Simulation summary

Crystal	Space group	Theory	Result
cubic barium tin oxide	-	optB86b-vdW	volume of the conventional unit cell 71.30 Å³; number of formula units Z 1
LiH3SO	C2/m	MACE-MPA-0+D3(BJ) (machine-learned potential)	cell volume (Z = 4) 267.6 Å³; volume per atom 11.15 Å³
yttrium palladium borocarbide (YPd2B2C)	I4/mmm	r2SCAN	cell volume V (12 atoms) 151.9 Å³
AlSeBr	R3m	r2SCAN+rVV10	unit cell volume (hexagonal axes, 9 atoms) 244.6 Å³
NaYIn2I6	R3	r2SCAN	volume of the conventional unit cell (hexagonal axes) 1296 Å³; number of atoms in the cell 30; volume per atom 43.21 Å³
cubic nitrogen(IV) oxide	Im-3	r2SCAN+rVV10	volume of the conventional unit cell 439.2 Å³; number of formula units Z 12
Cs2CrI4	P4/mmm	r2SCAN	volume of the conventional unit cell 372.4 Å³; number of atoms in the cell 7; volume per atom 53.20 Å³
lithium nickelate (LiNiO2)	C2/m	r2SCAN+U	cell volume V 334.4 Å³; number of formula units Z 10
SrCaNI	P63mc	HSE06	conventional cell volume (8 atoms) 198.7 Å³
tungsten telluride (WTe2)	Pmn21	r2SCAN+D4	unit cell volume 318.7 Å³; number of formula units Z 4
Cd4Sn2S4TeSe	Amm2	PET-OMAD-S (machine-learned potential)	cell volume V (24 atoms) 548.7 Å³; volume per atom 22.86 Å³
Ce4IrRuFe2Si4	I-42m	SevenNet-l3i5 (machine-learned potential)	cell volume (Z = 2) 460.3 Å³
Al2PAs	R3m	revPBE+D3(BJ)	volume of the unit cell (hexagonal axes) 250.8 Å³; number of atoms in the cell 12; volume per atom 20.90 Å³
TiTaNbN3	P3m1	PBEsol	unit-cell volume (6 atoms) 60.69 Å³; volume per atom 10.12 Å³
Sc2V3Rh	R-3m	PBEsol	cell volume V (hexagonal axes) 286.0 Å³; number of formula units Z 3
FePdF6	R-3	r2SCAN+U	unit cell volume (hexagonal axes, Z = 3) 302.6 Å³; volume per atom 12.61 Å³